Task: estimate the r2SCAN+rVV10 result for C12H20F2GeN2O2 [C2/c, no. 15].
Answer: hole mass (along b) 4.3 m_e and hole mass (along c) 4.7 m_e

Task: estimate the r2SCAN with HSE06 band edges result for a P-on-Si substitution in CuInSiS4 [I-4, no. 82] (remark: further charges may be stable).
Answer: emission width at 300 K (hole capture at charge -1) 0.43 eV

Q: What does DFT (r2SCAN) give for bismuth zinc scandium oxide (BiZn2ScO6) [R3, no. 146]?
A: The elastic constant (C15) is 3.0 GPa.

Task: estimate the hybrid DFT (HSE06) result for a neutral Se interstitial in Sn3Ge3Se2Te4 [P1] (24-atom cell).
Answer: theoretical widest gap near the Fermi level 0.364 eV and theoretical gap between filled and empty levels 0.364 eV

Task: estimate the r2SCAN with HSE06 band edges result for a N-on-O substitution in yttrium molybdate [P-42_1m, no. 113] (Wyckoff 4e, x = 0.37, y = 0.87, z = 0.69).
Answer: emission width at 300 K (electron capture at charge 0) 0.64 eV

Q: What does r2SCAN+rVV10 give for amorphous Si75Zr17B8 oxide (remark: a learned potential made the glass; the cells have voids)?
A: The harmonic heat capacity (100 K) is 0.246 J/(g K), the harmonic heat capacity (150 K) is 0.378 J/(g K), the harmonic heat capacity (200 K) is 0.488 J/(g K), the harmonic heat capacity (250 K) is 0.580 J/(g K), the harmonic heat capacity (300 K) is 0.656 J/(g K) and the harmonic heat capacity (400 K) is 0.772 J/(g K).

Task: estimate the DFT (r2SCAN) result for Y2CuGe4O12 [P-1] (at 600 K).
Answer: cubic forces at classical thermal displacements percent of harmonic 21, four phonon percent of heat carrying phonons scattering 26 and tunnelling percent of conductivity 31

Q: What does PBEsol on HSE06 bands + SOC give for electrons in 2H-MoSe2 [P63/mmc]?
A: The drift mobility at 300 K (a) is 150 cm²/(V s) and the drift mobility at 300 K (c) is 170 cm²/(V s).

Task: estimate the r2SCAN + SOC result for electrons in AgZn3GaS5 [P1].
Answer: highest power factor over relaxation time (300 K) 1.8 ×10¹⁰ W/(m K² s), highest power factor over relaxation time (600 K) 4.9 ×10¹⁰ W/(m K² s) and highest power factor over relaxation time (900 K) 8.6 ×10¹⁰ W/(m K² s)

Q: What does DFT (PBEsol) give for KGeSb [P3m1, no. 156] (remark: without LO-TO splitting)?
A: The highest zone-center phonon is 216 cm-1.

Task: estimate the r2SCAN with HSE06 band edges result for Mg on Y's site in pyrochlore Y2Ge2O7 [Fd-3m] (remark: further charges may be stable).
Answer: emission width at 300 K (electron capture at charge 0) 0.68 eV

Task: estimate the EAM (force field) result for the Co-Pt-Au-Cu compound Co2Pt4AuCu [P4mm, no. 99] (biaxially strained by +1.5% in the (110) plane).
Answer: energy relative to the unstrained cell 3.342 meV/atom and mean in-plane stress, positive in tension 2.536 GPa

Q: What does r2SCAN+U+rVV10 give for cobalt manganese oxide (Co2MnO6) [Cmce, no. 64]?
A: The Curie Weiss temperature is 24 K.

Q: What does r2SCAN with HSE06's shift give for amorphous Ge46Se40S14 (remark: a learned potential made the glass; this method failed a lab check: Tauc gap, between like materials)?
A: The theoretical Tauc gap is 1.037 eV.

Task: estimate the DFT (PBEsol) result for a Be-on-Sn substitution in Cu-Sn compound Cu3Sn [P6_3/mmc, no. 194] (sublattice concentration 1/6).
Answer: density of states within about 0.4 eV of the Fermi level 0.291 states/eV per atom

Task: estimate the r2SCAN + SOC result for V(SO4)F3 [Pbcn, no. 60].
Answer: valence spin splitting 0.00 meV, valence spin splitting coefficient α 0.00 eV Å, conduction spin splitting 0.00 meV and conduction spin splitting coefficient α 0.00 eV Å

Q: What does HSE06 + SOC give for the interface of InAs with MgSeTe (Te fraction 0.5625), coherently strained to (110)-oriented InAs?
A: The hole barrier from the first layer into the second is 0.995 eV, the theoretical first layer's gap is 0.300 eV and the theoretical second layer's gap is 2.85 eV.

Task: estimate the hybrid DFT (HSE06) result for a Sn-on-Ga substitution next to a vacancy on the As sublattice in ZB gallium arsenide (remark: Sn_Ga–v_As(-1) can rearrange into a lower defect; Sn_Ga–v_As can rearrange into a lower defect; shallow levels aren't counted).
Answer: lowest stable charge -1 e

Q: What does BEEF-vdW give for the Sc-Zr compound Sc4Zr [I4/m, no. 87]?
A: The density of states within about 0.2 eV of the Fermi level is 1.479 states/eV per atom.

Q: What does PET-OMat-S (machine-learned potential) give for hafnium iron nickel silicide (HfFeNiSi2) [I-4m2, no. 119] (ε_[001] = -2.4%, uniaxial)?
A: The lowest optical phonon at the zone centre (negative if imaginary) is 131.3 cm⁻¹.

Q: What does DFT (r2SCAN) give for aluminum niobium oxide (Al3NbO6) [P-1, no. 2]?
A: The formation energy is -3.02 eV/atom.

Task: estimate the DFT (r2SCAN) result for yttrium iridium boride (YIr4B4) [P4_2/n, no. 86].
Answer: volume 12.7 Å³/atom

Q: What does DFT (r2SCAN) give for calcium platinum germanide (Ca3Pt3Ge) [C2/m, no. 12]?
A: The mean Bader basin volume (Ca) is 14.0 Å³, the mean Bader basin volume (Pt) is 31.5 Å³ and the mean Bader basin volume (Ge) is 17.6 Å³.

Q: What does DFT (r2SCAN) give for Mg6AgSn5 [Cmmm]?
A: The reflectance (450 nm) is 74 %, the reflectance (550 nm) is 72 %, the reflectance (633 nm) is 80 % and the reflectance (650 nm) is 81 %.